compound & space group & theory & remark & energy of mixing from Sc2InF7 and Lu2InF7 in the Cmmm structure [meV/atom] \\
\hline
LuScInF$_7$ & Amm2 & SevenNet-0 (machine-learned potential) & doubtful: the cell and its end members may not have kept one structure & 2.947 \\